DFT results

SrUN2 [#166]
functional: DFT (r2SCAN)
energy above the hull (EAH): 14 meV/atom
atomization energy per atom: 5.61 eV per atom
N(E_F): 0.54 per eV per atom
Sommerfeld constant without mass enhancement: 5.12 mJ/(mol K²)
crystal density: 8.84 g/cm³
formation enthalpy with spin-orbit coupling: -1.434 eV per atom

Tl2AgMnCl6 [#87]
functional: r2SCAN+U+rVV10
energy above the hull (EAH): 11 meV/atom
N(E_F): 0.12 per eV per atom
Sommerfeld constant without mass enhancement: 2.7 mJ/(mol K²)
crystal density: 5.25 g/cm³
formation enthalpy with spin-orbit coupling: -1.113 eV per atom